Sr$_3$PrMg$_8$(PO$_4$)$_8$ [P1, #1]
functional: GGA-PBEsol
volume of the conventional unit cell: 711.9 Å³
number of formula units Z: 1

Ba$_2$SrIn$_2$As$_3$P [Cm, #8]
functional: HSE
unit cell volume: 535.9 Å³
number of atoms in the cell: 18

ZrSn$_2$S$_4$Se$_2$ [Cm, #8]
functional: r2SCAN+D3(BJ)
volume of the conventional unit cell: 437.6 Å³
number of formula units Z: 2

TaRuBe$_4$ [F$\bar{4}$3m, #216]
functional: r²SCAN
conventional cell volume: 246.0 Å³
number of formula units Z: 4